First-principles data

Formula, Space group, Case, Functional, E_form at the VBM (q = +1) [eV], E_form at the VBM (q = -1) [eV]
GaAgSiSe4, No. 82, "Sr-for-Ag substitution, under the most favorable growth conditions for the defect", r²SCAN+rVV10 with HSE06 band edges, 0.51, 4.55